Simulation summary

L21 Rh₂MnSn; r2SCAN; E_coh 4.92 eV atom⁻¹
Cs₃NaPb₂F₉ (P-3m1, No. 164); r2SCAN; mean atoms-in-molecules (AIM) charge on Cs 0.92 e; mean atoms-in-molecules (AIM) charge on Na 0.91 e; mean atoms-in-molecules (AIM) charge on Pb 1.74 e; mean atoms-in-molecules (AIM) charge on F -0.79 e
Sc₂Fe₃Co (R-3m, No. 166), double counting: fixed, kelvin: 600; PBEsol+DMFT at 600 K with a fixed double counting, paramagnetic; DMFT spectral gap in the paramagnetic state 0.0 eV; m*/m_DFT from DMFT 2.30; DMFT electronic specific heat coefficient per formula unit 60.5 mJ/(mol K²); largest dynamically screened local magnetic moment along a single axis in the paramagnetic phase (DMFT) 1.10 μB; maximum root-mean-square z component of the instantaneous local moment in DMFT 2.09 μB
MgHfPtPd (F-43m, No. 216), neutral platinum-on-hafnium antisite defect (Pt_{Hf}), supercell size: 32 atoms, reference: pure elements; SevenNet-0 (machine-learned potential); E_form 0.81 eV
WRuB (Pnma); r2SCAN; occupation n_5d per W atom 4.8; occupied W 5d band center relative to the Fermi level -3.18 eV; occupation n_4d per Ru atom 7.1; occupied Ru 4d band center relative to the Fermi level -3.43 eV; occupation n_2p per B atom 2.5; occupied B 2p band center relative to the Fermi level -4.39 eV
MnNi₃ (P6₃/mmc, No. 194); r2SCAN; bulk modulus B_0 184 GPa
SrZn(OH)₄·H₂O (P-1, No. 2); r2SCAN; largest phonon frequency in the Brillouin zone 3801 1/cm; highest longitudinal-optic mode frequency at the Brillouin zone centre 3801 1/cm; average phonon frequency ⟨ω⟩ 928 1/cm; Debye temperature θ_D from the average phonon frequency 1780 K; widest phononic band gap 1180 1/cm; zero-point vibrational energy 172.5 meV/atom
Ba₂ZnIrO₆ (Fm-3m, No. 225); r2SCAN; shear modulus 63.1 GPa; elastic modulus 165 GPa; Poisson coefficient 0.30; crystallographic density D_x 7.86 g/cc; incompressibility K 140 GPa; A_U 0.63
Sr₆RhIr (C2/m, No. 12); r2SCAN+rVV10; mean atoms-in-molecules (AIM) basin volume for Sr 33.8 Å3; mean atoms-in-molecules (AIM) basin volume for Rh 62.2 Å3; mean atoms-in-molecules (AIM) basin volume for Ir 61.7 Å3
Ca₃As₂P (P-62m, No. 189); r2SCAN+rVV10; distance between nearest phosphorus atoms 2.27 Å; distance between nearest arsenic atoms 2.54 Å; distance between the nearest calcium and phosphorus atoms 2.93 Å
La4Ni2Ag5 (P2/m); r2SCAN; Drude plasma frequency 3.07 eV; square root of the mean-square Fermi velocity 3.41 ×10⁵ m/s; figure of merit ρ_0λ 18.8 ×10⁻¹⁶ Ω m²; minimum plasma frequency 2.67 eV; maximum plasma frequency 3.42 eV; ρλ along the most favorable axis 15.5 ×10⁻¹⁶ Ω m²
BaCaOSe (P6₃mc, No. 186); LDA; lowest optical phonon frequency at Γ (imaginary shown as negative) 50.44 1/cm
TiS₃(001) [P2₁/m]/Bi₄Ge₃O₁₂(100) [I-43d] interface; r2SCAN+rVV10 with HSE06 band edges; valence-band edge of the film above that of the substrate 2.47 eV
thallium gallium diselenide (TlGaSe₂) (I4/mcm, No. 140), p-type carriers; HSE06 + spin-orbit coupling; maximum power factor per unit relaxation time (PF/τ) at 300 K 6.6 ×10¹⁰ W/(m K² s); maximum power factor per unit relaxation time (PF/τ) at 600 K 14 ×10¹⁰ W/(m K² s); maximum power factor per unit relaxation time (PF/τ) at 900 K 22 ×10¹⁰ W/(m K² s)
Ni₂Mo₃O₁₁ (P-1, No. 2); r2SCAN+U+rVV10; largest local moment 1.68 μB; magnetization 0.00 T; lowest energy among non-FM spin configurations, referenced to FM -8.3 meV per magnetic atom
NaCdAs (Pnma); r2SCAN + spin-orbit coupling (remark: The undoped crystal's own electrons and holes change the coefficient by 10 μV/K or more up to 10¹⁹ per cm³ at 300 K, up to 10¹⁹ at 600 K and up to 10²⁰ at 900 K, and the second set's often at heavier doping and lower temperature too. Those values, of which some even have their sign reversed, hang on the gap, and on giving electrons and holes the same relaxation time. r2SCAN can close a real gap. HSE06 gives these bands a gap of 0.14 eV); thermoelectric power of the undoped crystal at 900 K -83 μV K⁻¹
Na₂LiBe₂F₇(100) (P-42₁m, No. 113), outermost layer F, subsurface Na, from the bulk band edges; HSE06; surface ionisation energy 10.83 eV
ordered Mg₃In₀.₅Ga₀.₅ (P4/mmm, No. 123); r2SCAN; density of states at the Fermi energy 0.38 per eV per atom
ZnInGaS4 (I-4); r2SCAN+rVV10; net magnetization 0.00 μB/atom
SrMgAu₂Sn (I-4m2, No. 119); r2SCAN; Drude plasma frequency 4.86 eV; square root of the mean-square Fermi velocity 6.25 ×10⁵ m/s; figure of merit ρ_0λ 14.7 ×10⁻¹⁶ Ω m²; minimum plasma frequency 4.83 eV; maximum plasma frequency 4.87 eV; ρλ along the most favorable axis 13.8 ×10⁻¹⁶ Ω m²
NH4Fe(HCO2)Cl2 (C2/c); r2SCAN+U+rVV10 shifted to the HSE06 gap; long-wavelength limit of the optical refractive index n_∞ 1.69; clamped-ion dielectric permittivity ε(∞) 2.85; index of refraction at 589 nm 1.71; optical birefringence (λ → ∞) 0.132; optical anisotropy Δn (589 nm) 0.143; Abbe number V_d 40
Ag₆MgF₁₂ (R-3, No. 148); r2SCAN; crystallographic density D_x 5.58 g/cc; energy relative to the most stable decomposition products 25 meV/atom; cohesive energy 3.21 eV atom⁻¹; electronic density of states at the Fermi level N(E_F) 0.33 per eV per atom
ordered Ba₀.₅Sr₀.₅Zn₂ (Imm2, No. 44); r2SCAN; density of states at the Fermi energy 0.52 per eV per atom
WCo₇ (Fm-3m, No. 225); PET-OMat-S (machine-learned potential); lowest optical phonon frequency at Γ (imaginary shown as negative) 92.69 1/cm